Computed values

According to DFT-PBEsol, CdHgS2 (P-4m2) has a softest optical mode frequency at q = 0 (negative if unstable) of 34.00 cm⁻¹, an average lattice thermal conductivity at 300 K of 2.049 W m⁻¹ K⁻¹, a lattice thermal conductivity perpendicular to the c axis at 300 K of 2.318 W m⁻¹ K⁻¹, a lattice thermal conductivity parallel to c (300 K) of 1.510 W m⁻¹ K⁻¹ and an average lattice thermal conductivity of the isotopically pure crystal at 300 K of 2.071 W m⁻¹ K⁻¹.

According to DFT-PBEsol, antifluorite Rb₂S has a softest optical mode frequency at q = 0 (negative if unstable) of 82.11 cm⁻¹, a one-third of the trace of the high-frequency dielectric tensor of 3.267, a long-wavelength index of refraction (isotropic average) of 1.807 and a birefringence n∥ − n⊥ relative to the optic axis of 0.000.

According to DFT-PBE, InSe (I4/mcm, #140) (with the lattice vectors of InTe) has a softest optical mode frequency at q = 0 (negative if unstable) of -41.39 cm⁻¹.

According to DFT-PBEsol, ZrSiC2 (R3m) (at 5 GPa) has a softest optical mode frequency at q = 0 (negative if unstable) of 121.5 cm⁻¹.

At the DFT-PBEsol level, rhombohedral KNbO3 (R3m) shows a softest optical mode frequency at q = 0 (negative if unstable) of 179.3 cm⁻¹, an average lattice thermal conductivity at 300 K of 8.183 W m⁻¹ K⁻¹, a lattice thermal conductivity perpendicular to the c axis at 300 K of 8.269 W m⁻¹ K⁻¹, a lattice thermal conductivity parallel to c (300 K) of 8.013 W m⁻¹ K⁻¹ and an average lattice thermal conductivity of the isotopically pure crystal at 300 K of 8.230 W m⁻¹ K⁻¹. As measured, KNbO3 (orthorhombic, Amm2) has a thermal conductivity of 4 W/(m K).

At the DFT (LDA) level, MgCd₂S₂Se (P3m1, #156) shows a softest optical mode frequency at q = 0 (negative if unstable) of 33.55 cm⁻¹.

According to SevenNet-0 (machine-learned potential), WMoNSi (Pmm2, #25) has a softest optical mode frequency at q = 0 (negative if unstable) of 86.07 cm⁻¹.

At the DFT-PBEsol level, Ti2CuAl (I4/mmm) shows a softest optical mode frequency at q = 0 (negative if unstable) of 164.2 cm⁻¹.